Crystal, Symmetry, Method, CIELAB lightness, Redness (a*), b* (CIELAB color), "CIE 1976 a,b chroma"
NiZr2GeSi, C2/m, r²SCAN, 75, 2, 2, 3